Formula & Space group & Method & Phonon-limited resistivity at 300 K along the most conductive direction (r2SCAN, with any spin-orbit correction) [uOhm cm] \\
\hline
Y3CuAl3Si2 & P-62m & r2SCAN & 31.46 \\
ScGeO & P4/nmm & r2SCAN & 8.61 \\